Calculations on La8Ni2C in C2/m with r2SCAN yield a minimum lanthanum–carbon bond distance d$_{min}$ of 2.61 Å and a minimum lanthanum–nickel bond distance d$_{min}$ of 2.76 Å.
With r2SCAN+rVV10 shifted to the HSE06 gap, we obtain for triclinic Cd(C$_4$H$_3$N$_2$Cl)$_2$(SCN)$_2$ in P$\bar{1}$ a refractive index in the long-wavelength limit of 1.81, an ion-clamped dielectric constant of 3.28, a n(589 nm) of 1.86, a static electronic birefringence of 0.472, a birefringence value (Δn) at λ = 589 nm of 0.522 and a reciprocal dispersive power of 22.
Calculations on orthorhombic Mg1 Rh2 Y2 in Immm (at 1.5 GPa) with MACE-MPA-0 (machine-learned potential) yield a lowest optical phonon frequency at Γ (imaginary shown as negative) of 94.58 cm⁻¹.
Calculations on monoclinic Cr2 Se4 Ti1 in Cm with r2SCAN yield a slope of ln(magnetic moment) vs. ln(volume) of 0.24 and a B of 66.9 GPa.